Calculated properties

layered perovskite distrontium ruthenate (I4/mmm), bands: pbesol by PBEsol+Gutzwiller -> ratio of the Gutzwiller effective mass to the band mass 1.11, Gutzwiller linear specific-heat coefficient γ per f.u. 10.8 mJ/(mol K²), RMS local magnetic moment along one axis on the most magnetic site (Gutzwiller approximation) 1.545 Bohr magnetons [measured: Sommerfeld coefficient 38.01 mJ/(mol K²) (K2NiF4 type)]